Th2Co6B (space group #225) was studied in r2SCAN meta-GGA, where its mean atomic volume equals 13.5 Å³ per atom.
Within r2SCAN+U, NiIn2GeO6 (space group #146) is found to have a me* (DOS) of 0.24 mₑ, an effective density of states in the conduction band at 300 K of 3e+18 per cm³, a separation between the lowest conduction band and the next one of the same spin of 2.00 eV, a hole eff. mass of 5.7 mₑ, a density of states effective mass of holes of 13 mₑ and a valence band effective density of states Nv at 300 K of 1.2e+21 per cm³.
GaAlAsBi (space group #160) was studied in DFT-LDA, where its density of states within about 0.2 eV of the Fermi energy equals 0.066 states/eV per atom.
half-Heusler TiNiGe (space group F-43m) was studied in r2SCAN meta-GGA, where its energy separation between the two highest valence bands equals 0.00 eV.
Within r2SCAN meta-GGA, Ca4Ag3Zn (space group #25) is found to have an elastic constant C11 of 43.9 GPa, an elastic constant C12 of 32.5 GPa, an elastic constant C13 of 26.6 GPa, an elastic constant C22 of 61.3 GPa, an elastic constant C23 of 30.8 GPa and an elastic constant C33 of 55.7 GPa.
austinite (calcium zinc arsenate hydroxide) was studied in r2SCAN meta-GGA, where its average Bader volume per Ca atom equals 12.0 Å3, its average Bader volume per Zn atom equals 8.7 Å3, its average Bader volume per H atom equals 1.5 Å3, its average Bader volume per As atom equals 7.7 Å3 and its average Bader volume per O atom equals 14.1 Å3.
LaNiGe2 (space group #166) was studied in HSE06 hybrid DFT, where its min. optical phonon freq. at Γ (imag. as negative) equals 122.3 cm⁻¹.
Within r2SCAN meta-GGA, LaAg2Zn3 (space group #191) is found to have a density of states at the Fermi energy of 0.49 per eV per atom.